Compound  Space group  Theory  Remark  Result
Co3Ga  Cmcm  PET-OMat-S (machine-learned potential)  -  conventional cell volume 184.0 Å³; number of atoms in the cell 16
GaB3N2Sb2  #25  DFT-LDA  -  volume of the conventional unit cell (8 atoms) 116.9 Å³
Fe2HfC  #225  MACE-MPA-0 (machine-learned potential)  -  unit cell volume (16 atoms) 181.1 Å³; volume per atom 11.32 Å³
MoTaN  #129  rev-vdW-DF2  -  volume of the conventional unit cell (6 atoms) 74.04 Å³; volume per atom 12.34 Å³
Ta10IrPd  P-1  DFT (PBEsol)  -  conventional cell volume 204.3 Å³; number of atoms in the cell 12
SrCa2I6  #189  r2SCAN+SOC  -  volume of the unit cell 331.5 Å³; number of formula units Z 1
CoFeP2  #11  r2SCAN meta-GGA  -  conventional cell volume (8 atoms) 89.44 Å³
NbRu3Ni2Al4  Amm2  r2SCAN meta-GGA  -  unit cell volume (20 atoms) 265.8 Å³; volume per atom 13.29 Å³
Pd6Pt2Mn  #12  DFT (PBEsol)  not the ground state  unit cell volume 260.9 Å³; number of formula units Z 2; volume per atom 14.50 Å³
BiK7Te2  #71  r2SCAN+rVV10  -  unit-cell volume 846.4 Å³; number of atoms in the cell 20
alumina  #148  rigid-ion Morse (force field)  -  volume of the conventional unit cell (hexagonal axes) 258.8 Å³; number of atoms in the cell 30
SnPd2SrSb  #129  r2SCAN meta-GGA  -  cell volume V 231.3 Å³; number of atoms in the cell 10
Cu6PdNiRu2Co4  #38  MACE-MPA-0 (machine-learned potential)  -  unit cell volume (28 atoms) 342.1 Å³; volume per atom 12.22 Å³
Ru3CoSc4  #139  r2SCAN meta-GGA  -  conventional cell volume 258.7 Å³; number of formula units Z 2; volume per atom 16.17 Å³
platinum disulfide  #205  optB88-vdW  -  cell volume V (Z = 4) 209.3 Å³
CuMnBiSe3  P21/m  r2SCAN meta-GGA  not the ground state  unit-cell volume (12 atoms) 272.2 Å³
Cu2LuYTe4  #10  PET-OMat-S (machine-learned potential)  -  unit cell volume (Z = 1) 223.9 Å³
Pb2KRbP2  #156  r2SCAN+SOC  -  unit cell volume (6 atoms) 193.2 Å³
MnPb8Ge7F48  #2  PBE0  -  unit cell volume (Z = 1) 1045 Å³
Bi2InAu3  #63  r2SCAN+rVV10  -  unit cell volume 580.8 Å³; number of atoms in the cell 24
Re5WNb2N12  #8  r2SCAN meta-GGA  -  cell volume V 445.2 Å³; number of formula units Z 2
WAg2Br6  #148  rev-vdW-DF2  -  unit cell volume (hexagonal axes) 729.0 Å³; number of formula units Z 3
Ti3HfO8  #47  GFN1-xTB (tight binding)  -  volume of the unit cell 117.1 Å³; number of formula units Z 1
As2O3  P-3m1  MACE-MPA-0 (machine-learned potential)  -  volume of the conventional unit cell 59.06 Å³; number of formula units Z 1
MnB2  P6/mmm  MACE-MPA-0 (machine-learned potential)  not the ground state  volume of the unit cell (3 atoms) 21.43 Å³
SnSi7  #38  DFT-LDA  -  cell volume V (16 atoms) 339.7 Å³; volume per atom 21.23 Å³
Ni3Cr4KO12  #204  PBE+U  -  cell volume (Z = 2) 404.8 Å³
KGd(SO4)2·H2O  #14  r2SCAN meta-GGA  -  cell volume (Z = 4) 763.8 Å³; volume per atom 12.73 Å³
RbPm(SeO4)2  P-3  r2SCAN meta-GGA  -  cell volume V 222.7 Å³; number of formula units Z 1
Ca8As2S5  #36  r2SCAN meta-GGA  -  conventional cell volume (Z = 4) 1501 Å³; volume per atom 25.01 Å³
PbSn4Se5  I4/mmm  DFT (PBEsol)  -  volume of the unit cell (20 atoms) 534.1 Å³
Mo2Pd5Ir  Amm2  PET-OMAD-S (machine-learned potential)  -  unit cell volume (Z = 2) 232.1 Å³